According to r2SCAN, PbFCl-type CaHCl (P4/nmm) has a ratio of bulk modulus to shear modulus of 1.62, a longitudinal acoustic velocity of 5.66 km/s, a v_t of 3.29 km/s, a v_m of 3.65 km/s, a Debye temperature θ_D of 426 K and a minimum phonon thermal conductivity of 1.0 W/m-K.